compound	symmetry	functional	volume of the MLFF-optimized structure without DFT optimization [Å³/atom]	E_f (MLIP energy and geometry, not DFT-relaxed) [eV atom⁻¹]	energy relative to competing phases from a machine-learning potential, on a geometry optimized with the potential but not with DFT [meV/atom]
monoclinic Na3TeO3F3	P21	a learned potential, on a structure that the potential relaxed and DFT didn't	12.90	-2.118	68